Q: What does optB88-vdW give for Hf₂Rh [I4/mcm, no. 140]?
A: The unit cell volume is 234.5 Å³ and the number of formula units Z is 4.

Task: estimate the PBEsol result for GePb₈C [R3m, no. 160].
Answer: unit cell volume (hexagonal axes) 1027 Å³, number of formula units Z 3 and volume per atom 34.23 Å³

Task: estimate the PET-MAD-S 1.6 (machine-learned potential) result for GeSi₅N₈ [Pm, no. 6].
Answer: unit cell volume 149.7 Å³, number of formula units Z 1 and volume per atom 10.70 Å³

Q: What does LDA give for CaCdO₂ [P4/nmm, no. 129]?
A: The unit cell volume (Z = 2) is 102.7 Å³.

Q: What does SevenNet-l3i5 (machine-learned potential) give for Sr₂CaRuO₆ [I4/m, no. 87]?
A: The unit cell volume (20 atoms) is 281.1 Å³.

Task: estimate the PET-OMAD-S+D3(BJ) (machine-learned potential) result for HgZn₂S₂Se [R3m, no. 160].
Answer: unit cell volume (hexagonal axes) 385.2 Å³, number of atoms in the cell 18 and volume per atom 21.40 Å³

Q: What does LDA give for Sr₅CaCu₁₂Si₆Se₂₄ [C2, no. 5]?
A: The unit cell volume (96 atoms) is 2081 Å³.

Q: What does LAK give for Sc₂CAs [P6₃/mmc, no. 194]?
A: The unit cell volume is 133.8 Å³ and the number of formula units Z is 2.

Task: estimate the r2SCAN result for MgH₂ [Pbca, no. 61].
Answer: unit cell volume (24 atoms) 214.8 Å³

Q: What does CHGNet 0.3.0 (machine-learned potential) give for Nb₃AlC₂ [P6₃/mmc, no. 194]?
A: The unit cell volume (Z = 2) is 164.1 Å³ and the volume per atom is 13.68 Å³.

Q: What does PBE give for W2C [Pbcn]?
A: The unit cell volume is 151.6 Å³ and the number of formula units Z is 4.

Q: What does HSE06 give for cubic Pb₂ScNbO₆ [Fm-3m, no. 225]?
A: The unit cell volume (40 atoms) is 535.0 Å³.

Task: estimate the PBE result for KMnCr2Te3 [Pm].
Answer: unit cell volume (14 atoms) 353.2 Å³

Task: estimate the rev-vdW-DF2 result for Tl₂SrTe₂ [P4/nmm, no. 129].
Answer: unit cell volume 352.4 Å³ and number of atoms in the cell 10

Q: What does SevenNet-0 (machine-learned potential) give for ZrCoBi [F-43m]?
A: The unit cell volume is 245.1 Å³, the number of atoms in the cell is 12 and the volume per atom is 20.42 Å³.

Q: What does r2SCAN give for Li₂Zn₂TeO₆ [C2/m, no. 12]?
A: The unit cell volume is 231.9 Å³ and the number of atoms in the cell is 22.

Task: estimate the r2SCAN result for SrPdZn4 [Pmma].
Answer: unit cell volume (Z = 2) 236.3 Å³

Task: estimate the CHGNet 0.3.0 (machine-learned potential) result for Ti₃Al [I4/mmm, no. 139].
Answer: unit cell volume (Z = 2) 135.1 Å³

Task: estimate the PET-OMat-S (machine-learned potential) result for Chevrel-phase LiMo₆Se₈.
Answer: unit cell volume (hexagonal axes) 946.9 Å³ and number of atoms in the cell 45

Q: What does PET-OMat-S (machine-learned potential) give for LaCo₂In₂B [P4/mmm, no. 123]?
A: The unit cell volume (Z = 1) is 105.4 Å³.

Task: estimate the r2SCAN result for half-Heusler LiInSn [F-43m].
Answer: unit cell volume 302.5 Å³ and number of atoms in the cell 12

Task: estimate the PET-OMAD-S (machine-learned potential) result for NbAsP [Cm, no. 8].
Answer: unit cell volume (Z = 4) 200.5 Å³ and volume per atom 16.71 Å³

Q: What does r2SCAN give for half-Heusler TiRhSb?
A: The unit cell volume is 227.5 Å³ and the number of formula units Z is 4.

Task: estimate the r2SCANh result for monoclinic wolframite ScNbO₄.
Answer: unit cell volume 138.6 Å³, number of formula units Z 2 and volume per atom 11.55 Å³